## hexagonal Tb (10-10) on cubic GaAs (100)
r2SCAN+rVV10 results
shortest distance across: 2.79 Å

## I4/mcm Co2B(101) on P63/mmc LiO(10-10)
r2SCAN+rVV10 results
shortest distance across: 1.75 Å
interface dipole: 1.21 eV

## cubic Y3Al5O12 (110) on cubic NbFeSb (110)
r2SCAN+rVV10 results
shortest distance across: 1.88 Å

## trigonal Zr5Te6 (10-10) on hexagonal YSF (0001)
r2SCAN+rVV10 results
shortest distance across: 2.13 Å
interface dipole: 0.272 eV

## hexagonal Nb5N6 (0001) on TiO2 (101) (P4_2/mnm)
r2SCAN+rVV10 results
shortest distance across: 2.09 Å
interface dipole: -1.18 eV

## trigonal PtTe2 (0001) on monoclinic GeS2 (001)
r2SCAN+rVV10 results
shortest distance across: 3.45 Å
interface dipole: -0.0194 eV

## cubic Au (111) on monoclinic YNbO4 (010)
r2SCAN+rVV10 results
shortest distance across: 2.56 Å
interface dipole: 0.569 eV

## cubic Th (100) on hexagonal ZnS (10-10) [4H polytype]
r2SCAN+rVV10 results
shortest distance across: 2.71 Å
interface dipole: -0.73 eV

## I4/m Nb5Te4(110) on P63mc AlN(11-20)
r2SCAN+rVV10 results
shortest distance across: 2.37 Å
interface dipole: 0.30 eV

## P63/mmc AuSn(10-11) on P3m1 CuScS2(11-20)
r2SCAN+rVV10 results
shortest distance across: 2.53 Å

## tetragonal CdSnP2 (100) on tetragonal MgSiAs2 (001)
r2SCAN+rVV10 results
shortest distance across: 2.21 Å

## cubic Ni (110) on rhombohedral GaF3 (10-14)
r2SCAN+rVV10 results
shortest distance across: 1.89 Å
interface dipole: -3.63 eV

## hexagonal YSi2 (11-20) on orthorhombic MgTe2O5 (010)
r2SCAN+rVV10 results
shortest distance across: 2.28 Å
interface dipole: -0.15 eV

## Im-3m W(110) on Pnma YF3(010)
r2SCAN+rVV10 results
shortest distance across: 2.23 Å
interface dipole: 1.17 eV

## R-3m Bi(01-12) on P63mc AlN(11-20), fit 2
r2SCAN+rVV10 results
shortest distance across: 2.85 Å
interface dipole: -0.210 eV

## tetragonal TaP (101) on cubic RbCaF3 (100)
r2SCAN+rVV10 results
shortest distance across: 2.10 Å
interface dipole: 2.63 eV

## tetragonal V3B2 (100) on tetragonal Nd2O2Te (103)
r2SCAN+rVV10 results
shortest distance across: 1.93 Å
interface dipole: 0.655 eV

## cubic Ti3AlN (111) on orthorhombic YAlO3 (110), fit 2
r2SCAN+rVV10 results
shortest distance across: 1.93 Å
interface dipole: 1.35 eV

## hexagonal LaBr3 (10-11) on cubic Ge (100)
r2SCAN+rVV10 results
shortest distance across: 2.69 Å

## orthorhombic Ga (111) on cubic BeSe (110)
r2SCAN+rVV10 results
shortest distance across: 2.25 Å
interface dipole: -0.0452 eV

## tetragonal W5Si3 (100) on hexagonal AlN (10-10)
r2SCAN+rVV10 results
shortest distance across: 1.93 Å
interface dipole: 0.60 eV

## orthorhombic ZrSi2 (010) on tetragonal Ca3BN3 (110)
r2SCAN+rVV10 results
shortest distance across: 2.11 Å

## hexagonal V2GaC (0001) on rhombohedral InSe (0001)
r2SCAN+rVV10 results
shortest distance across: 2.39 Å
interface dipole: -0.37 eV

## hexagonal ScB2 (10-11) on trigonal CaCd2As2 (0001)
r2SCAN+rVV10 results
shortest distance across: 2.36 Å
interface dipole: 0.133 eV

## cubic NiSi2 (110) on cubic Dy2O3 (110)
r2SCAN+rVV10 results
shortest distance across: 1.71 Å
interface dipole: 2.24 eV

## cubic YB6 (110) on cubic BAs (110)
r2SCAN+rVV10 results
shortest distance across: 1.71 Å
interface dipole: 0.61 eV

## cubic Pt (100) on tetragonal SrMoO4 (001)
r2SCAN+rVV10 results
shortest distance across: 2.11 Å
interface dipole: 1.46 eV

## cubic Cu (110) on monoclinic SrNb2O6 (010)
r2SCAN+rVV10 results
shortest distance across: 1.94 Å
interface dipole: 0.912 eV

## tetragonal TaRu (110) on rhombohedral RbLaO2 (10-14)
r2SCAN+rVV10 results
shortest distance across: 1.92 Å
interface dipole: 4.09 eV

## cubic ScAl3 (110) on tetragonal AgAlTe2 (101)
r2SCAN+rVV10 results
shortest distance across: 2.55 Å
interface dipole: -0.87 eV

## orthorhombic SiS2 (100) on cubic SiC2N4 (111)
r2SCAN+rVV10 results
shortest distance across: 1.71 Å

## orthorhombic V3B4 (001) on tetragonal TaP (001)
r2SCAN+rVV10 results
shortest distance across: 2.42 Å
contact potential: -0.406 eV